According to r2SCAN, Mo13Ta2 [P-1, triclinic] has a resistivity times mean free path along worst axis of 10.1 ×10⁻¹⁶ Ω m². According to r2SCAN, La8GaGe2 [C2/m] has a resistivity times mean free path along worst axis of 36.4 ×10⁻¹⁶ Ω m² and a spin polarisation of current of 1 %. At the r2SCAN level, Cu4Sr2AsP3 [P-4m2, tetragonal] shows a resistivity times mean free path along worst axis of 57.3 ×10⁻¹⁶ Ω m². At the r2SCAN level, ZrCuGa5 [P4/mmm] shows a resistivity times mean free path along worst axis of 13.7 ×10⁻¹⁶ Ω m². At the r2SCAN level, Sc3CoGe2 [Pnma] shows a resistivity times mean free path along worst axis of 96.3 ×10⁻¹⁶ Ω m² and a spin polarisation of current of -6 %. According to r2SCAN, Sc10Si3As3 [P-62m, hexagonal] has a resistivity times mean free path along worst axis of 26.1 ×10⁻¹⁶ Ω m². At the r2SCAN level, Al3GaNiY [Cmcm, orthorhombic] shows a resistivity times mean free path along worst axis of 33.1 ×10⁻¹⁶ Ω m². According to r2SCAN, CaMg2Zn2Sn2 [R-3m] has a resistivity times mean free path along worst axis of 52.7 ×10⁻¹⁶ Ω m². According to r2SCAN, CuRhFe [P4/nmm, tetragonal] has a resistivity times mean free path along worst axis of 16.0 ×10⁻¹⁶ Ω m² and a spin polarisation of current of 52 %. At the r2SCAN level, Sn5Y [Pmmn, orthorhombic] shows a resistivity times mean free path along worst axis of 21.1 ×10⁻¹⁶ Ω m². According to r2SCAN, Pd3SrP2 [C2/m, monoclinic] has a resistivity times mean free path along worst axis of 26.6 ×10⁻¹⁶ Ω m². According to r2SCAN, Pd5Fe2V [Pbam, orthorhombic] has a resistivity times mean free path along worst axis of 20.0 ×10⁻¹⁶ Ω m² and a spin polarisation of current of 49 %. According to r2SCAN, Cu3NiTi2 [Fddd, orthorhombic] has a resistivity times mean free path along worst axis of 46.2 ×10⁻¹⁶ Ω m². According to r2SCAN, Ga3NiCa3Ge2 [P-62m, hexagonal] has a resistivity times mean free path along worst axis of 30.6 ×10⁻¹⁶ Ω m². At the r2SCAN level, ordered Hf0.5Ti0.5Ir3 [P4/mmm, tetragonal] shows a resistivity times mean free path along worst axis of 9.18 ×10⁻¹⁶ Ω m². According to r2SCAN, RhMgSb [Pnma, orthorhombic] has a resistivity times mean free path along worst axis of 31.7 ×10⁻¹⁶ Ω m².